Simulation summary

compound  space group  functional  result
AlIrFe₂  F4̄3m  r²SCAN  imaginary dielectric function ε2 (interband only) at 0.5 eV 33; imaginary dielectric function ε2 (interband only) at 0.75 eV 23; imaginary dielectric function ε2 (interband only) at 1 eV 16; imaginary dielectric function ε2 (interband only) at 1.25 eV 16; imaginary dielectric function ε2 (interband only) at 1.5 eV 19; imaginary dielectric function ε2 (interband only) at 2 eV 29
Al₆Ga₃Ag₂  R3̄m  r²SCAN  imaginary dielectric function ε2 (interband only) at 3 eV 8.2; imaginary dielectric function ε2 (interband only) at 5 eV 1.8
WNb  Cmmm  r²SCAN  imaginary dielectric function ε2 (interband only) at 0.5 eV 41; imaginary dielectric function ε2 (interband only) at 0.75 eV 33; imaginary dielectric function ε2 (interband only) at 1 eV 26; imaginary dielectric function ε2 (interband only) at 1.25 eV 23; imaginary dielectric function ε2 (interband only) at 1.5 eV 24; imaginary dielectric function ε2 (interband only) at 2 eV 24
ZnMgBaSi₂  I4̄m2  r²SCAN  imaginary dielectric function ε2 (interband only) at 3 eV 19; imaginary dielectric function ε2 (interband only) at 5 eV 7.1
Ba4CrTa3O12  Im-3m  r²SCAN+U  imaginary dielectric function ε2 (interband only) at 3 eV 0.17; imaginary dielectric function ε2 (interband only) at 5 eV 2.7
CoIrPt  I4mm  r²SCAN  imaginary dielectric function ε2 (interband only) at 3 eV 14; imaginary dielectric function ε2 (interband only) at 5 eV 6.3
Al₂NiDy  Cmcm  r²SCAN  imaginary dielectric function ε2 (interband only) at 0.5 eV 38; imaginary dielectric function ε2 (interband only) at 0.75 eV 22; imaginary dielectric function ε2 (interband only) at 1 eV 20; imaginary dielectric function ε2 (interband only) at 1.25 eV 29; imaginary dielectric function ε2 (interband only) at 1.5 eV 29; imaginary dielectric function ε2 (interband only) at 2 eV 19
CuSrBaGeSi₂  Fmmm  r²SCAN  imaginary dielectric function ε2 (interband only) at 3 eV 13; imaginary dielectric function ε2 (interband only) at 5 eV 6.9
Sn₃GaAu₄La₂  P4̄m2  r²SCAN  imaginary dielectric function ε2 (interband only) at 3 eV 13; imaginary dielectric function ε2 (interband only) at 5 eV 6.4
Sc₄P₃S  Cmmm  r²SCAN  imaginary dielectric function ε2 (interband only) at 3 eV 11; imaginary dielectric function ε2 (interband only) at 5 eV 8.8
Rh₂NbTa  P4/mmm  r²SCAN  imaginary dielectric function ε2 (interband only) at 3 eV 19; imaginary dielectric function ε2 (interband only) at 5 eV 13
InAgPtZr  F4̄3m  r²SCAN  imaginary dielectric function ε2 (interband only) at 3 eV 16; imaginary dielectric function ε2 (interband only) at 5 eV 13